{"formula": "cadmium metavanadate", "sg": "C2/m", "xc": "PBE", "unit cell volume [Å³]": 266.3, "number of formula units Z": 2}
{"formula": "zinc metasilicate", "sg": "R32", "xc": "LDA", "unit cell volume (hexagonal axes) [Å³]": 260.4, "number of formula units Z": 6}
{"formula": "VTaNbC3", "sg": "Cm", "xc": "PET-OMat-S (machine-learned potential)", "unit cell volume [Å³]": 127.1, "number of formula units Z": 2, "volume per atom [Å³]": 10.59}
{"formula": "TiCoB2", "sg": "P2_1/c", "xc": "r2SCAN", "unit cell volume (16 atoms) [Å³]": 145.4}
{"formula": "CuAg2Au3", "sg": "P4/mmm", "xc": "r2SCAN", "unit cell volume [Å³]": 98.52, "number of formula units Z": 1}
{"formula": "cubic dirubidium sulfide", "xc": "optB88-vdW", "unit cell volume [Å³]": 460.1, "number of formula units Z": 4, "volume per atom [Å³]": 38.34}
{"formula": "AgAsSe2", "sg": "P4/mmm", "xc": "PBE", "unit cell volume [Å³]": 85.51, "number of atoms in the cell": 4}
{"formula": "ZnInGeN3", "sg": "P21", "xc": "r2SCAN", "unit cell volume (24 atoms) [Å³]": 304.3}